rev-vdW-DF2 predicts that 1T-NbS$_{2}$ has a net magnetic moment of 0.00 μB per formula unit.

r²SCAN gives RaCu2Si2 in I4/mmm a total magnetic moment of 0.00 μB/formula unit.

r²SCAN predicts that CuO$_{3}$Zn$_{2}$ in C2/c, monoclinic has a total magnetic moment of 0.00 μB per formula unit.

HSE06+D3 predicts that NaSnF3 in P63mc has a magnetic moment per formula unit of 0.00 μB.

WC+U predicts that MnS in R$\bar{3}$m, rhombohedral has a magnetic moment of 0.00 μB per formula unit.

HSE06 predicts that BiKO$_{3}$ in R$\bar{3}$c, rhombohedral has a total magnetic moment per formula unit of 0.00 μB.

PBE gives IrPS in P2$_{1}$3, cubic a total magnetic moment of 0.00 μB/formula unit.

PBE gives Mg$_{2}$O$_{6}$TaV in R3, rhombohedral a net moment per formula unit of 0.00 μB.

r²SCAN predicts that AsCsHgRu in P4/nmm, tetragonal has a magnetic moment of 0.00 μB/formula unit.

LDA gives Fe$_{4}$N in Pm$\bar{3}$m, cubic a total spin moment of 6.69 μB per formula unit.

PBEsol gives La$_{2}$Mn$_{3}$Si$_{4}$Zn in P$\bar{4}$m2, tetragonal (remark: another spin order may be lower) a magnetic moment of 6.62 μB/formula unit.

HISS predicts that Al$_{4}$Co$_{2}$IrNi in R$\bar{3}$m, rhombohedral (remark: other calculations of this phase find no net moment) has a net moment per formula unit of 2.37 μB.